DFT results

1. rhombohedral PrCuO2 (R-3m, No. 166): r²SCAN in-plane (ab) electron effective mass 0.61 m0, electron effective mass along c 0.71 m0
2. orthorhombic BaThBr6 (Pmma, No. 51), native Ba interstitial: r2SCAN+rVV10 with HSE06 band edges (remark: further charges may be stable) unpaired-spin count for q = +2 0.00, unpaired-spin count for q = +1 1
3. filled beta-cristobalite-type CsTaN2: TASK electron effective mass 0.38 m0
4. Sr2YF7 (I4): r²SCAN total magnetic moment per atom 0.00 μ_B/atom